Simulation summary

HoMo6S8 (space group R-3) by r2SCAN -> mean Bader atomic volume of holmium 16.2 Å3, mean Bader atomic volume of molybdenum 13.2 Å3, mean Bader atomic volume of sulfur 22.0 Å3
HfScCu (space group #129) by MACE-MPA-0 (machine-learned potential) -> lowest zone-centre optic mode frequency (negative when imaginary) 78.08 cm-1
Ca2MgIr4Ga3 (space group P-4m2) by r2SCAN -> principal component of the electric field gradient at the calcium site 0.34 ×10²¹ V/m², asymmetry parameter η of the Ca EFG tensor 0.35, magnitude of C_Q(Ca) 0.339 MHz, highest zero-field quadrupole resonance frequency of the Ca nuclei 0.072 MHz, principal component of the electric field gradient at the magnesium site 0.08 ×10²¹ V/m², asymmetry parameter η of the Mg EFG tensor 0.00
CsGa6Sb7 (space group #4), (110) facet by r2SCAN+rVV10 (remark: may be polar) -> surface energy γ 0.61 J/m2
C3H10CuO8 (space group P-1) by r2SCAN+rVV10 -> N_v at room temperature 5.1e+20 cm^-3, energy offset ΔE to the next same-spin valence band 0.22 eV, magnitude of the VBM offset between spin channels 0.28 eV
CdZnSe2 (space group #31) by HSE06 + spin-orbit coupling -> intrinsic a-axis thermopower at 900 K -596 uV/K, undoped b-axis Seebeck coefficient at 900 K -843 uV/K, undoped thermopower at 900 K with ∇T along c -842 uV/K
NiZr–a-HfSiO4 interface by r2SCAN (remark: a learned potential made the glass) -> separated-electrode WF 3.224 eV, unrelaxed work of separation 2.310 J/m2
C16H8F2N2Te2 (space group #14) by rVV10 -> formation energy -0.11 eV per atom
BaSrTe4 (space group #125) by HSE06 + spin-orbit coupling -> intrinsic a-axis thermopower at 900 K 0 uV/K
Rh4AlSi3 (space group #146) by r2SCAN -> 4d orbital population per Rh atom (occupied states) 8.4, rhodium 4d band centre (filled states only, Fermi level at zero) -3.29 eV, 3p orbital population per Al atom (occupied states) 2.1, aluminum 3p band centre (filled states only, Fermi level at zero) -4.73 eV, 3p orbital population per Si atom (occupied states) 2.6, silicon 3p band centre (filled states only, Fermi level at zero) -4.80 eV
Li2CaBr4 (space group C2/m), (110) surface, 8.1 Å film by r2SCAN -> surface energy γ 0.25 J/m2
Rb3Ce3PuS8 (space group R-3m) by r2SCAN+rVV10 -> Ce 5d projected DOS at the Fermi level (states/eV per Ce atom) 0.026, Ce 4f projected DOS at the Fermi level (states/eV per Ce atom) 3.81, Pu 6d projected DOS at the Fermi level (states/eV per Pu atom) 0.008, Pu 5f projected DOS at the Fermi level (states/eV per Pu atom) 3.48, S 3p projected DOS at the Fermi level (states/eV per S atom) 0.030